Calculated properties

Q: What does r2SCAN with HSE06 band edges give for the point defect Fe_Ta in Sr3Ta6Si4O26 (#189) (remark: further charges may be stable)?
A: The zero phonon line (electron capture at charge -1) is 2.70 eV, the relaxation energy (electron capture at charge -1) is 1.32 eV, the mean phonon energy (electron capture at charge -1) is 92 meV, the lower bound on the Huang Rhys factor (electron capture at charge -1) is 14.4 and the emission peak if radiative (electron capture at charge -1) is 1.39 eV.

Q: What does r2SCAN with HSE06 band edges give for the point defect Se_O in monoclinic Ga2O3 (Wyckoff position 4i (0.16, 0, 0.61)) (remark: further charges may be stable)?
A: The zero phonon line (electron capture at charge +2) is 2.49 eV, the relaxation energy (electron capture at charge +2) is 2.19 eV, the mean phonon energy (electron capture at charge +2) is 39 meV, the lower bound on the Huang Rhys factor (electron capture at charge +2) is 56.3 and the classical barrier to nonradiative capture (electron capture at charge +2) is 0.01 eV.

Task: estimate the r2SCAN with HSE06 band edges result for the point defect Al_Mg in double perovskite Ca2MgWO6 (remark: further charges may be stable).
Answer: zero phonon line (hole capture at charge 0) 4.02 eV, relaxation energy (hole capture at charge 0) 0.93 eV, mean phonon energy (hole capture at charge 0) 82 meV, lower bound on the Huang Rhys factor (hole capture at charge 0) 11.3, classical barrier to nonradiative capture (hole capture at charge 0) 2.58 eV and emission peak if radiative (hole capture at charge 0) 3.09 eV

Task: estimate the r2SCAN with HSE06 band edges result for the point defect Eu_Ba in Ba2ZnO3 (#15) (Wyckoff site 8f, x = 0.24, y = 0.1, z = 0.93).
Answer: zero phonon line (hole capture at charge 0) 2.41 eV, mean phonon energy (hole capture at charge 0) 35 meV and emission peak if radiative (hole capture at charge 0) 1.59 eV

Task: estimate the r2SCAN with HSE06 band edges result for O vacancy in Li2TaNbO6 (R3) (site 9b at 0.05 0.34 0.78) (remark: further charges may be stable).
Answer: zero phonon line (hole capture at charge +1) 4.17 eV, relaxation energy (hole capture at charge +1) 0.94 eV, mean phonon energy (hole capture at charge +1) 62 meV, lower bound on the Huang Rhys factor (hole capture at charge +1) 15.1, classical barrier to nonradiative capture (hole capture at charge +1) 2.80 eV and emission peak if radiative (hole capture at charge +1) 3.24 eV

Q: What does r2SCAN+rVV10 with HSE06 band edges give for the point defect Ga_Sn in SnS2 (#166) (on the 6c site with fractional coordinates (0, 0, 0.44))?
A: The zero phonon line (electron capture at charge 0) is 1.57 eV, the relaxation energy (electron capture at charge 0) is 0.51 eV, the mean phonon energy (electron capture at charge 0) is 26 meV, the lower bound on the Huang Rhys factor (electron capture at charge 0) is 19.4, the classical barrier to nonradiative capture (electron capture at charge 0) is 0.55 eV and the emission peak if radiative (electron capture at charge 0) is 1.06 eV.

Task: estimate the r2SCAN with HSE06 band edges result for the point defect Va_W in Fr2ZrW3O12 (#5) (Wyck. 2b, frac. coords. 0 0.48 0.5) (remark: further charges may be stable).
Answer: zero phonon line (electron capture at charge +1) 2.29 eV, relaxation energy (electron capture at charge +1) 1.51 eV, emission peak if radiative (electron capture at charge +1) 0.78 eV and emission width at 300 K (electron capture at charge +1) 0.76 eV

Task: estimate the r2SCAN with HSE06 band edges result for the point defect Sr_Sc in double perovskite Sr2ScSbO6 (#14) (remark: further charges may be stable).
Answer: zero phonon line (electron capture at charge 0) 4.48 eV, relaxation energy (electron capture at charge 0) 1.44 eV, mean phonon energy (electron capture at charge 0) 57 meV, lower bound on the Huang Rhys factor (electron capture at charge 0) 25.2, classical barrier to nonradiative capture (electron capture at charge 0) 1.61 eV and emission peak if radiative (electron capture at charge 0) 3.04 eV

Task: estimate the r2SCAN with HSE06 band edges result for the point defect N_O in Wadsley–Roth Nb9O21(PO4) (#82) (Wyckoff position 8g (0.05, 0.12, -0.0)) (remark: By its imaginary polar vibration the perfect crystal would distort at 0 K, and these numbers are for the undistorted form).
Answer: zero phonon line (electron capture at charge 0) 2.05 eV, relaxation energy (electron capture at charge 0) 1.26 eV, mean phonon energy (electron capture at charge 0) 64 meV, lower bound on the Huang Rhys factor (electron capture at charge 0) 19.8 and emission peak if radiative (electron capture at charge 0) 0.79 eV

Q: What does r2SCAN+rVV10 with HSE06 band edges give for the point defect P_i in ordered In0.875Ga0.125P (#216)?
A: The zero phonon line (hole capture at charge 0) is 0.74 eV and the relaxation energy (hole capture at charge 0) is 0.66 eV.

Q: What does r2SCAN with HSE06 band edges give for the point defect Sn_Bi in orthorhombic BiVO4?
A: The zero phonon line (hole capture at charge -1) is 1.89 eV, the relaxation energy (hole capture at charge -1) is 0.83 eV, the mean phonon energy (hole capture at charge -1) is 53 meV, the lower bound on the Huang Rhys factor (hole capture at charge -1) is 15.9, the classical barrier to nonradiative capture (hole capture at charge -1) is 0.34 eV and the emission peak if radiative (hole capture at charge -1) is 1.06 eV.

Q: What does r2SCAN+rVV10 with HSE06 band edges give for the point defect Va_O in TiSnO3 (#11) (Wyckoff 2e, x = 0.81, y = 0.25, z = 0.33)?
A: The zero phonon line (electron capture at charge +2) is 1.67 eV, the relaxation energy (electron capture at charge +2) is 0.66 eV, the mean phonon energy (electron capture at charge +2) is 62 meV, the lower bound on the Huang Rhys factor (electron capture at charge +2) is 10.8, the classical barrier to nonradiative capture (electron capture at charge +2) is 0.38 eV and the emission peak if radiative (electron capture at charge +2) is 1.00 eV.

Task: estimate the r2SCAN+rVV10 with HSE06 band edges result for a vanadium-on-zinc substitution in ordered Cd0.75Zn0.25Te (#215).
Answer: zero phonon line (electron capture at charge +1) 0.87 eV, relaxation energy (electron capture at charge +1) 0.25 eV, mean phonon energy (electron capture at charge +1) 15 meV, lower bound on the Huang Rhys factor (electron capture at charge +1) 16.2, classical barrier to nonradiative capture (electron capture at charge +1) 0.39 eV and emission peak if radiative (electron capture at charge +1) 0.62 eV

Q: What does r2SCAN with HSE06 band edges give for the point defect N_O in KBePO4 (#33) (crystallographic site 4a located at 0.25, 0.04, 0.23)?
A: The zero phonon line (electron capture at charge 0) is 4.04 eV, the relaxation energy (electron capture at charge 0) is 1.52 eV, the mean phonon energy (electron capture at charge 0) is 96 meV, the lower bound on the Huang Rhys factor (electron capture at charge 0) is 15.7 and the emission peak if radiative (electron capture at charge 0) is 2.53 eV.

Q: What does r2SCAN+rVV10 with HSE06 band edges give for Nd on Ba's site in BaB2Se4 (Cc)?
A: The zero phonon line (hole capture at charge 0) is 2.08 eV, the relaxation energy (hole capture at charge 0) is 0.85 eV, the mean phonon energy (hole capture at charge 0) is 38 meV, the classical barrier to nonradiative capture (hole capture at charge 0) is 0.45 eV, the emission peak if radiative (hole capture at charge 0) is 1.23 eV and the emission width at 300 K (hole capture at charge 0) is 0.53 eV.

Q: What does r2SCAN with HSE06 band edges give for C on Si's site in Ho2Si4CN6 (P21/c) (site 4e at 0.5 0.52 0.25)?
A: The zero phonon line (electron capture at charge +2) is 3.34 eV, the relaxation energy (electron capture at charge +2) is 2.62 eV, the mean phonon energy (electron capture at charge +2) is 34 meV, the lower bound on the Huang Rhys factor (electron capture at charge +2) is 77.5 and the classical barrier to nonradiative capture (electron capture at charge +2) is 0.05 eV.

Task: estimate the r2SCAN with HSE06 band edges result for Ag on Sc's site in delafossite AgScO2 (R-3m).
Answer: zero phonon line (hole capture at charge -2) 1.94 eV and classical barrier to nonradiative capture (hole capture at charge -2) 0.20 eV

Task: estimate the r2SCAN with HSE06 band edges result for the point defect Va_F in Ba2Mg3F10 (#12) (Wyckoff position 4i (0.26, 0, 0.72)).
Answer: zero phonon line (hole capture at charge 0) 7.29 eV, relaxation energy (hole capture at charge 0) 1.73 eV, mean phonon energy (hole capture at charge 0) 40 meV, lower bound on the Huang Rhys factor (hole capture at charge 0) 43.5, classical barrier to nonradiative capture (hole capture at charge 0) 4.46 eV and emission peak if radiative (hole capture at charge 0) 5.56 eV

Q: What does r2SCAN with HSE06 band edges give for the point defect Li_Ca in Li2CaGeO4 (#121) (remark: further charges may be stable)?
A: The zero phonon line (electron capture at charge 0) is 4.78 eV, the relaxation energy (electron capture at charge 0) is 1.18 eV, the mean phonon energy (electron capture at charge 0) is 62 meV, the lower bound on the Huang Rhys factor (electron capture at charge 0) is 19.1, the classical barrier to nonradiative capture (electron capture at charge 0) is 2.75 eV and the emission peak if radiative (electron capture at charge 0) is 3.60 eV.

Q: What does r2SCAN+rVV10 with HSE06 band edges give for the point defect Te_i in Zn3BeTe4 (#215)?
A: The zero phonon line (hole capture at charge -2) is 1.87 eV, the relaxation energy (hole capture at charge -2) is 0.61 eV, the mean phonon energy (hole capture at charge -2) is 13 meV, the lower bound on the Huang Rhys factor (hole capture at charge -2) is 45.7, the classical barrier to nonradiative capture (hole capture at charge -2) is 0.65 eV and the emission peak if radiative (hole capture at charge -2) is 1.26 eV.

Task: estimate the HSE result for Al vacancy in Al8SbAs7 (F-43m) (site 16e at 0.13 0.13 0.13) (remark: further charges may be stable).
Answer: zero phonon line (hole capture at charge -2) 1.01 eV, relaxation energy (hole capture at charge -2) 0.19 eV, mean phonon energy (hole capture at charge -2) 29 meV, lower bound on the Huang Rhys factor (hole capture at charge -2) 6.3, classical barrier to nonradiative capture (hole capture at charge -2) 0.91 eV and emission peak if radiative (hole capture at charge -2) 0.82 eV

Task: estimate the r2SCAN+rVV10 with HSE06 band edges result for the point defect As_S in Cs2Ba3Cu2Sb2S10 (#12) (Wyckoff 8j, x = 0.06, y = 0.14, z = 0.74) (remark: further charges may be stable).
Answer: zero phonon line (hole capture at charge -1) 1.29 eV, relaxation energy (hole capture at charge -1) 0.40 eV, mean phonon energy (hole capture at charge -1) 22 meV, lower bound on the Huang Rhys factor (hole capture at charge -1) 18.0, classical barrier to nonradiative capture (hole capture at charge -1) 0.49 eV and emission peak if radiative (hole capture at charge -1) 0.89 eV

Q: What does r2SCAN+rVV10 with HSE06 band edges give for the point defect Fe_Al in Al4SnSe7 (#7) (crystallographic site 2a located at 0.5, 0.07, 0.0) (remark: further charges may be stable)?
A: The zero phonon line (electron capture at charge 0) is 1.83 eV, the relaxation energy (electron capture at charge 0) is 0.35 eV, the mean phonon energy (electron capture at charge 0) is 32 meV, the lower bound on the Huang Rhys factor (electron capture at charge 0) is 11.2, the classical barrier to nonradiative capture (electron capture at charge 0) is 1.54 eV and the emission peak if radiative (electron capture at charge 0) is 1.48 eV.

Q: What does r2SCAN with HSE06 band edges give for the point defect Va_O in ZnInAlO4 (#63) (Wyckoff position 8g (0.24, 0.51, 0.25)) (remark: further charges may be stable)?
A: The zero phonon line (hole capture at charge 0) is 2.24 eV, the relaxation energy (hole capture at charge 0) is 1.22 eV, the mean phonon energy (hole capture at charge 0) is 41 meV, the lower bound on the Huang Rhys factor (hole capture at charge 0) is 29.8, the classical barrier to nonradiative capture (hole capture at charge 0) is 0.22 eV and the emission peak if radiative (hole capture at charge 0) is 1.03 eV.

Task: estimate the r2SCAN with HSE06 band edges result for the point defect Ge_i in Al4GeO8 (#12) (remark: further charges may be stable).
Answer: zero phonon line (hole capture at charge 0) 3.61 eV, relaxation energy (hole capture at charge 0) 1.46 eV, mean phonon energy (hole capture at charge 0) 60 meV, lower bound on the Huang Rhys factor (hole capture at charge 0) 24.2, classical barrier to nonradiative capture (hole capture at charge 0) 0.80 eV and emission peak if radiative (hole capture at charge 0) 2.16 eV

Task: estimate the r2SCAN with HSE06 band edges result for the point defect N_O in Y3Ga5O12 garnet (remark: further charges may be stable).
Answer: zero phonon line (electron capture at charge 0) 2.80 eV, relaxation energy (electron capture at charge 0) 1.07 eV, mean phonon energy (electron capture at charge 0) 55 meV, lower bound on the Huang Rhys factor (electron capture at charge 0) 19.6, classical barrier to nonradiative capture (electron capture at charge 0) 0.70 eV and emission peak if radiative (electron capture at charge 0) 1.73 eV

Q: What does DD-RSH-CAM give for the point defect Va_O in orthorhombic BaSiO3 (crystallographic site 4a located at 0.24, 0.08, 0.9) (remark: further charges may be stable)?
A: The zero phonon line (hole capture at charge -1) is 7.84 eV, the relaxation energy (hole capture at charge -1) is 1.02 eV, the mean phonon energy (hole capture at charge -1) is 55 meV, the classical barrier to nonradiative capture (hole capture at charge -1) is 11.38 eV, the emission peak if radiative (hole capture at charge -1) is 6.82 eV and the emission width at 300 K (hole capture at charge -1) is 0.63 eV.

Task: estimate the r2SCAN with HSE06 band edges result for the point defect In_S in YIn3S6 (#11) (Wyckoff 2e, x = 0.1, y = 0.25, z = 0.45) (remark: further charges may be stable; From another starting structure this defect rearranged the whole cell, so a lower form exists, its energies are upper limits, and its levels may be wrong).
Answer: zero phonon line (hole capture at charge +2) 1.46 eV, relaxation energy (hole capture at charge +2) 0.47 eV, mean phonon energy (hole capture at charge +2) 25 meV, lower bound on the Huang Rhys factor (hole capture at charge +2) 19.2, classical barrier to nonradiative capture (hole capture at charge +2) 0.52 eV and emission peak if radiative (hole capture at charge +2) 0.99 eV

Q: What does r2SCAN with HSE06 band edges give for the point defect Cu_i in aragonite (CaCO3) (remark: further charges may be stable)?
A: The zero phonon line (electron capture at charge +2) is 4.83 eV, the relaxation energy (electron capture at charge +2) is 1.66 eV, the mean phonon energy (electron capture at charge +2) is 69 meV, the classical barrier to nonradiative capture (electron capture at charge +2) is 1.52 eV, the emission peak if radiative (electron capture at charge +2) is 3.18 eV and the emission width at 300 K (electron capture at charge +2) is 0.85 eV.

Task: estimate the r2SCAN with HSE06 band edges result for the point defect Li_Mg in Mg2SiO4 (#227) (remark: further charges may be stable).
Answer: zero phonon line (electron capture at charge 0) 5.11 eV, relaxation energy (electron capture at charge 0) 1.40 eV, mean phonon energy (electron capture at charge 0) 79 meV, lower bound on the Huang Rhys factor (electron capture at charge 0) 17.6, classical barrier to nonradiative capture (electron capture at charge 0) 2.47 eV and emission peak if radiative (electron capture at charge 0) 3.71 eV

Q: What does r2SCAN with HSE06 band edges give for the point defect Va_As in CaZn2As2 (#164)?
A: The zero phonon line (hole capture at charge 0) is 0.78 eV, the relaxation energy (hole capture at charge 0) is 0.28 eV, the mean phonon energy (hole capture at charge 0) is 19 meV, the lower bound on the Huang Rhys factor (hole capture at charge 0) is 14.6, the classical barrier to nonradiative capture (hole capture at charge 0) is 0.23 eV and the emission peak if radiative (hole capture at charge 0) is 0.50 eV.

Q: What does r2SCAN with HSE06 band edges give for the point defect Va_O in BiSnSbO6 (#163) (remark: further charges may be stable)?
A: The zero phonon line (electron capture at charge +2) is 1.74 eV, the relaxation energy (electron capture at charge +2) is 1.27 eV, the mean phonon energy (electron capture at charge +2) is 39 meV, the lower bound on the Huang Rhys factor (electron capture at charge +2) is 32.7 and the classical barrier to nonradiative capture (electron capture at charge +2) is 0.04 eV.